First-principles data

According to HSE06 hybrid DFT, the (11-20) LiBa2CuP2 surface (#187) (4.3 Å film) has a surface ionization energy of 2.49 eV.
According to r2SCAN+rVV10, zinc difluoride (#64) has an energy above hull of 101 meV/atom, a cohesive energy of 3.67 eV/atom and a density of 4.81 g/cm³. In the lab, ZnF2 (P42/mnm) shows a cohesive energy of 3.63 eV per atom (heats of formation). In the lab, ZnF2 (tetragonal, P42/mnm) shows a density of 4.84 g/cm³.
According to r2SCAN with HSE06 band edges, the As_i defect in A-type lanthanum(III) oxide (remark: further charges may be stable) has a transition level above valence band (+5/+3) of 1.10 eV, a transition level below conduction band (+5/+3) of 4.19 eV, a transition level above valence band (+3/-1) of 2.92 eV, a transition level below conduction band (+3/-1) of 2.37 eV, a transition level above valence band (-1/-3) of 3.69 eV and a transition level below conduction band (-1/-3) of 1.60 eV.
According to r2SCAN meta-GGA, YbFe2Al10 (#63) has an elastic constant (C11) of 212 GPa, an elastic constant (C12) of 46.1 GPa, an elastic constant (C13) of 53.6 GPa, an elastic constant (C22) of 212 GPa, an elastic constant (C23) of 36.0 GPa and an elastic constant (C33) of 193 GPa.